First-principles data

When TiGe in P63/mmc is calculated with GGA-PBE, the unit cell volume (Z = 2) is 86.79 Å³. We ran r²SCAN on In3Ir2 in P-3m1 and found that its unit cell volume (5 atoms) is 97.17 Å³. When Hg5Se4Te in R3m is calculated with r²SCAN-L, the unit cell volume (hexagonal axes) is 949.4 Å³ and the number of formula units Z is 3. When O4Pb2V in I4/mmm is calculated with GGA-PBEsol, the unit cell volume (Z = 2) is 186.2 Å³ and the volume per atom is 13.30 Å³. We ran GGA-PBEsol on ordered In0.375Ga0.625Sb in P3m1 and found that its unit cell volume (16 atoms) is 492.8 Å³. We ran PET-OMat-S (machine-learned potential) on NaCl-type LaSe and found that its unit cell volume (Z = 4) is 227.4 Å³. When MgHg2WN4 in I-42m is calculated with r²SCAN, the unit cell volume is 240.0 Å³, the number of formula units Z is 2 and the volume per atom is 15.00 Å³. We ran GGA-PBEsol on Mg4Mo3WN8 in Imm2 and found that its unit cell volume is 306.6 Å³, its number of atoms in the cell is 32 and its volume per atom is 9.580 Å³. We ran r²SCAN on NNa3O4 in Pmn2_1 and found that its unit cell volume is 198.9 Å³ and its number of atoms in the cell is 16. When Ag24F48GdInRh6 in P-1 is calculated with r²SCAN, the unit cell volume (80 atoms) is 1127 Å³. We ran optB86b-vdW on Tl3PS4 in Pnma and found that its unit cell volume (32 atoms) is 855.4 Å³. We ran PET-MAD-S 1.6 (machine-learned potential) on F12KPt2Rb in R-3m and found that its unit cell volume (hexagonal axes) is 742.3 Å³, its number of formula units Z is 3 and its volume per atom is 15.46 Å³. We ran GGA-PBE on cubic LaTiO3 in Pm-3m and found that its unit cell volume (5 atoms) is 61.94 Å³. When F6NbTl in R-3 is calculated with r²SCAN+rVV10, the unit cell volume (hexagonal axes) is 369.6 Å³, the number of formula units Z is 3 and the volume per atom is 15.40 Å³. When AgTe3 in I4/mmm is calculated with r²SCAN+rVV10, the unit cell volume (8 atoms) is 226.1 Å³. We ran r²SCAN+rVV10 on HfCl in R-3m and found that its unit cell volume (hexagonal axes) is 259.7 Å³ and its number of formula units Z is 6. We ran r²SCAN on CoMo4Ta5 in P4/mmm and found that its unit cell volume is 162.4 Å³, its number of atoms in the cell is 10 and its volume per atom is 16.24 Å³. We ran PET-MAD-S 1.6 (machine-learned potential) on BiIn4S3 in I4/mmm and found that its unit cell volume is 398.7 Å³ and its number of formula units Z is 2. We ran r²SCAN on Cu3H2 in R-3c and found that its unit cell volume (hexagonal axes) is 238.5 Å³ and its number of formula units Z is 6. We ran r²SCAN on Cr2CsO8Rb3 in P-3m1 and found that its unit cell volume is 293.4 Å³ and its number of formula units Z is 1. We ran r²SCAN on La6O12U in R-3 and found that its unit cell volume (hexagonal axes) is 950.3 Å³ and its number of formula units Z is 3. We ran r²SCAN on TiRe2Al in Fm-3m and found that its unit cell volume is 232.8 Å³ and its number of formula units Z is 4. We ran GGA-PBEsol on CoPt3Si4 in Pm and found that its unit cell volume is 111.7 Å³ and its number of atoms in the cell is 8. When Bi2Ga2InP in I-4m2 is calculated with HSE06, the unit cell volume is 354.8 Å³ and the number of atoms in the cell is 12.